Calculated properties

| Compound | Space group | System | Functional | Remark | Energy relative to the ferromagnetically initialized configuration [meV per V atom] |
|---|---|---|---|---|---|
| VBr3 | C2/m | spins alternating (100) planes | r2SCAN+D3(BJ) | doubtful: the cells may differ in a second way, such as a distortion that only some of them made, so their differences needn't come from the stated change | -7.31 |